Simulation summary

Mobile holes (h⁺) in Ni₄Ti₂ZrSb₄ (I4̄2m) was studied in r2SCAN with spin–orbit coupling (remark: The undoped crystal's own electrons and holes change the coefficient by 10 μV/K or more up to 10¹⁸ per cm³ at 600 K and up to 10¹⁹ at 900 K, and the second set's often at heavier doping and lower temperature too. Those values, of which some even have their sign reversed, hang on the gap, and on giving electrons and holes the same relaxation time. HSE06 gives these bands a gap of 0.92 eV), where its Seebeck coefficient (1e+18 cm⁻³ doping, 600 K) equals 687 μV K⁻¹, its Seebeck coefficient (1e+19 cm⁻³ doping, 600 K) equals 585 μV K⁻¹, its Seebeck coefficient (1e+20 cm⁻³ doping, 600 K) equals 388 μV K⁻¹ and its Seebeck coefficient (1e+21 cm⁻³ doping, 600 K) equals 195 μV K⁻¹.
Within HSE06 with spin–orbit coupling, conduction-band electrons in Zn₂SiO₄ (zinc silicate) (R3̄) is found to have a Seebeck coefficient (1e+18 cm⁻³ doping, 600 K) of -465 μV K⁻¹, a Seebeck coefficient (1e+19 cm⁻³ doping, 600 K) of -270 μV K⁻¹ and a Seebeck coefficient (1e+20 cm⁻³ doping, 600 K) of -104 μV K⁻¹.